Formula; Symmetry; Case; Method; Density of states within about 0.4 eV of the Fermi level [states/eV per atom]
Al2Au; I4/mcm; -; PBEsol; 0.336
In; I4/mmm; -; r2SCAN+rVV10; 0.413
N5 Nb3 Ti2; P-6m2; -; rSCAN; 0.431
N1 Zr1; P6₃/mmc; neutral zirconium vacancy, 36-atom cell; PBEsol; 0.277